Calculated properties

formula, symmetry, method, remark, result
ScAlTiO5, Pnma, r2SCAN, -, cell volume 361.9 Å³; number of atoms in the cell 32
triclinic CdLi₂SiSeS₂Te, "P1, no. 1", PET-MAD-S 1.6 (machine-learned potential), -, cell volume 188.1 Å³; number of atoms in the cell 8
iridarsenite (IrAs₂), -, rev-vdW-DF2, -, cell volume 214.1 Å³; number of atoms in the cell 12
O3-type CrNaO₂, -, PBEsol, not the ground state, "cell volume (hexagonal axes, Z = 3) 121.8 Å³"
Tl2NiMn2O6, R-3, r²SCAN+U, -, cell volume (hexagonal axes) 534.9 Å³; number of atoms in the cell 33; volume per atom 16.21 Å³
Cu6Sn5, C2/c, r2SCAN, -, cell volume 777.0 Å³; number of formula units Z 4; volume per atom 17.66 Å³
cubic MoCs₂Cl₆, "Fm3̄m, no. 225", PBEsol, -, cell volume (Z = 4) 1056 Å³; volume per atom 29.34 Å³
triclinic AgCuSrGeS₃Se, "P1, no. 1", HSE06, doubtful: this method may have relaxed the cell to another structure than the given one, cell volume (8 atoms) 179.9 Å³
hexagonal Ru₃Ni₁₇La₄, "P6̄2m, no. 189", r2SCAN, -, cell volume 351.4 Å³; number of formula units Z 1; volume per atom 14.64 Å³
orthorhombic CuRbGeS₃, "P222₁, no. 17", r²SCAN+rVV10, -, cell volume 261.2 Å³; number of atoms in the cell 12; volume per atom 21.77 Å³
orthorhombic Cd₂MgS₂Se, "Imm2, no. 44", vdW-DF2, -, cell volume (Z = 2) 333.7 Å³; volume per atom 27.81 Å³
tetragonal AlCuRu₂, "P4/mmm, no. 123", mBEEF, -, cell volume 50.75 Å³; number of formula units Z 1